{"compound": "WPtHg", "space_group": "P4/nmm", "method": "MACE-MPA-0 (machine-learned potential)", "volume of the conventional unit cell (Z = 2) [Å³]": 107.2}